Calculated properties

## Ag2CdGeS4 in Pmn21
HSEsol results
unit cell volume: 357.1 Å³
number of formula units Z: 2
volume per atom: 22.32 Å³

## CaHgPoTe in Pmmm
r2SCAN+rVV10 results
unit cell volume: 250.5 Å³
number of atoms in the cell: 8
volume per atom: 31.31 Å³

## KCr3SeS4 in C2/m
DFT (r2SCAN) results
unit cell volume (Z = 4): 719.6 Å³
volume per atom: 19.99 Å³

## SiGe7 in R3
GFN1-xTB (tight binding) results
unit cell volume (hexagonal axes): 533.3 Å³
number of formula units Z: 3
volume per atom: 22.22 Å³